Simulation summary

At the r2SCAN+rVV10 level, Br7 Cs1 In1 Sb1 [No. 8] shows a mass density of 4.27 g/cc, an energy above the convex hull of competing phases of 41 meV atom⁻¹ and a cohesion energy of 2.74 eV/atom.
At the r2SCAN+U level, Co1 Fe1 O6 Tl2 [No. 146] shows a mass density of 9.28 g/cc and an energy above the convex hull of competing phases of 62 meV atom⁻¹.